{"compound": "K3CeU3Se8", "space_group": "R-3m, No. 166", "method": "r2SCAN+rVV10", "V/N [A^3/atom]": 32}
{"compound": "Pbam Ru5Si3(010) on Fd-3m Ge(100), fit 2", "method": "r2SCAN+rVV10 with HSE06 band edges", "remark": "this method failed a lab check: a barrier's change between two metals on one substrate", "n-type barrier height [eV]": 0.747, "p-type barrier height [eV]": -0.0764}
{"compound": "Li6CuGa2", "space_group": "R-3m, No. 166", "system": "(01-11) slab", "method": "r²SCAN", "E_surf [J m⁻²]": 0.7}
{"compound": "NaInO2", "space_group": "R-3m", "method": "RPBE", "V/N [A^3/atom]": 13}
{"compound": "La2Zr2O7", "space_group": "Cmc2_1, No. 36", "method": "r²SCAN", "remark": "signs depend on the cell's orientation", "electrooptic constant r13 [pm/V]": 4.24, "electrooptic constant r23 [pm/V]": 3.58, "electrooptic constant r51 [pm/V]": 0.52, "electrooptic constant r33 [pm/V]": 0.21, "electrooptic constant r42 [pm/V]": 0.07}
{"compound": "Rh3Ag2Sb", "space_group": "P-3m1", "system": "+2.4% biaxial strain in the (0001) plane", "method": "PBEsol", "wavenumber of the lowest-lying optical phonon at the Brillouin zone centre (negative if imaginary) [1/cm]": 73.94}
{"compound": "KNb5O13", "space_group": "Pbcm, No. 57", "method": "HSE06", "theoretical direct band gap [eV]": 4.03, "theoretical band-gap energy (incl. SOC) [eV]": 3.98}
{"compound": "Ca5Ge2P", "space_group": "Pbam, No. 55", "method": "r²SCAN", "imaginary part of the interband dielectric function at 3 eV": 8.9, "imaginary part of the interband dielectric function at 5 eV": 5.0}
{"compound": "CdGa2Cl8", "space_group": "C2/m, No. 12", "method": "r2SCAN+rVV10", "average Bader volume per Cd atom [Å³]": 16.1, "average Bader volume per Ga atom [Å³]": 10.9, "average Bader volume per Cl atom [Å³]": 31.5}
{"compound": "Y6GeS5", "space_group": "C2/m, No. 12", "method": "r²SCAN", "elastic stiffness constant C46 [GPa]": 26.8}
{"compound": "Cd6ZnS2Se5", "space_group": "R3m, No. 160", "method": "PET-OMAD-S (machine-learned potential)", "wavenumber of the lowest-lying optical phonon at the Brillouin zone centre (negative if imaginary) [1/cm]": 18.77}
{"compound": "Ni2Pt3Zn", "space_group": "P4/mmm", "method": "r²SCAN", "remark": "metallic, and in good metals electrons carry most of the heat", "B/G": 2.48, "longitudinal sound velocity vL [km/s]": 4.55, "transverse acoustic velocity [km/s]": 2.33, "average sound velocity [km/s]": 2.61, "Debye temp. [K]": 327, "minimum lattice thermal conductivity [W/m·K]": 0.91}